First-principles data

Compound & Space group & Method & Remark & Result \\
\hline
Lu5NiPb3 & P63/mcm & r2SCAN & - & unit cell volume 449.8 Å³; number of formula units Z 2; volume per atom 24.99 Å³ \\
Fe₂RuSc₃Si₃ & Amm2, orthorhombic & PBEsol & - & unit cell volume (18 atoms) 259.9 Å³ \\
ClO₆RhSr & P312, trigonal & PBEsol & doubtful: two programs disagree under PBEsol & unit cell volume 113.8 Å³; number of formula units Z 1 \\
Y6GaBCPb & P4mm & LDA & - & unit cell volume (Z = 1) 227.0 Å³; volume per atom 22.70 Å³ \\